* cubic Mn2 O7 Y2 [Fd-3m, cubic], at 600 K: r²SCAN+U phonon frequency below which 50% of the heat is carried for a grain size of 100 nm 91 cm^-1, phonon frequency below which 90% of the heat is carried for a grain size of 100 nm 359 cm^-1